Calculated properties

r2SCAN run on La5O2NS4 (space group C2/m, no. 12) finished: dimensionless Fröhlich coupling strength for electrons = 2.53, electron polaron stabilization energy = 115 meV, average LO phonon energy = 44 meV
r2SCAN+rVV10 and r2SCAN run on InGaS3 (space group Cmc21, no. 36) finished: dimensionless Fröhlich coupling strength for electrons = 0.660, electron polaron stabilization energy = 25 meV, effective mass of the electron polaron = 0.27 m₀, Fröhlich electron-phonon coupling parameter for holes = 1.44, polaronic binding energy of a hole = 55 meV, polaronic hole mass = 1.2 m₀
r2SCAN run on BaLaF5 (space group P4/mmm, no. 123) finished: dimensionless Fröhlich coupling strength for electrons = 22.1, Fröhlich electron-phonon coupling parameter for holes = 13.3, average LO phonon energy = 42 meV
r2SCAN run on GaTaO4 (space group Cmmm, no. 65) finished: dimensionless Fröhlich coupling strength for electrons = 2.23, electron polaron stabilization energy = 174 meV, effective mass of the electron polaron = 1.1 m₀, Fröhlich electron-phonon coupling parameter for holes = 3.48, polaronic binding energy of a hole = 276 meV, polaronic hole mass = 3.9 m₀
r2SCAN run on BaGe2O5 (space group Cmce, no. 64) finished: dimensionless Fröhlich coupling strength for electrons = 1.79, electron polaron stabilization energy = 102 meV, effective mass of the electron polaron = 0.45 m₀, average LO phonon energy = 56 meV
r2SCAN run on cotunnite-type CaF2 finished: dimensionless Fröhlich coupling strength for electrons = 4.18, electron polaron stabilization energy = 240 meV, effective mass of the electron polaron = 1.7 m₀, Fröhlich electron-phonon coupling parameter for holes = 11.3, average LO phonon energy = 54 meV
r2SCAN run on Rb2ThSi3O9 (space group P63/m, no. 176) finished: dimensionless Fröhlich coupling strength for electrons = 3.31, electron polaron stabilization energy = 162 meV, effective mass of the electron polaron = 0.96 m₀, Fröhlich electron-phonon coupling parameter for holes = 10.6, average LO phonon energy = 47 meV
r2SCAN+rVV10 and r2SCAN run on HgCd2Se2S (space group Cmc21, no. 36) finished: dimensionless Fröhlich coupling strength for electrons = 0.385, electron polaron stabilization energy = 8.8 meV, effective mass of the electron polaron = 0.076 m₀, Fröhlich electron-phonon coupling parameter for holes = 1.13, polaronic binding energy of a hole = 26 meV, average LO phonon energy = 23 meV
r2SCAN+rVV10 and r2SCAN run on AgBi2SbS6 (space group R3) finished: dimensionless Fröhlich coupling strength for electrons = 2.39, electron polaron stabilization energy = 65 meV, effective mass of the electron polaron = 4.8 m₀, Fröhlich electron-phonon coupling parameter for holes = 1.33, polaronic binding energy of a hole = 36 meV, polaronic hole mass = 1.1 m₀
r2SCAN run on Cu2Al2TeS3 (space group C2) finished: dimensionless Fröhlich coupling strength for electrons = 0.307, electron polaron stabilization energy = 15 meV, effective mass of the electron polaron = 0.29 m₀, Fröhlich electron-phonon coupling parameter for holes = 0.521, polaronic binding energy of a hole = 26 meV, average LO phonon energy = 49 meV
r2SCAN+rVV10 and r2SCAN run on wurtzite MgTe finished: dimensionless Fröhlich coupling strength for electrons = 0.540, electron polaron stabilization energy = 20 meV, effective mass of the electron polaron = 0.21 m₀, Fröhlich electron-phonon coupling parameter for holes = 1.31, polaronic binding energy of a hole = 48 meV, polaronic hole mass = 2.0 m₀
r2SCAN+rVV10 and r2SCAN run on BaO (space group P63/mmc, no. 194) finished: dimensionless Fröhlich coupling strength for electrons = 2.49, electron polaron stabilization energy = 122 meV, effective mass of the electron polaron = 0.68 m₀, average LO phonon energy = 48 meV
r2SCAN run on Sr3Al2O6 (space group I4/mmm, no. 139) finished: dimensionless Fröhlich coupling strength for electrons = 2.47, electron polaron stabilization energy = 172 meV, effective mass of the electron polaron = 1.1 m₀, average LO phonon energy = 68 meV
r2SCAN+rVV10 and r2SCAN run on 2H-MoTe2 finished: dimensionless Fröhlich coupling strength for electrons = 0.064, electron polaron stabilization energy = 2.0 meV, effective mass of the electron polaron = 0.53 m₀, Fröhlich electron-phonon coupling parameter for holes = 0.102, polaronic binding energy of a hole = 3.2 meV, polaronic hole mass = 1.4 m₀
r2SCAN+rVV10 and r2SCAN run on Cd3TeS2 (space group Fdd2, no. 43) finished: dimensionless Fröhlich coupling strength for electrons = 0.431, electron polaron stabilization energy = 13 meV, effective mass of the electron polaron = 0.13 m₀, Fröhlich electron-phonon coupling parameter for holes = 0.961, polaronic binding energy of a hole = 30 meV, average LO phonon energy = 31 meV
r2SCAN+rVV10 and r2SCAN run on Ca6N2Te3 (space group R-3c, no. 167) finished: dimensionless Fröhlich coupling strength for electrons = 1.82, electron polaron stabilization energy = 73 meV, effective mass of the electron polaron = 1.4 m₀, Fröhlich electron-phonon coupling parameter for holes = 1.35, polaronic binding energy of a hole = 53 meV, polaronic hole mass = 0.67 m₀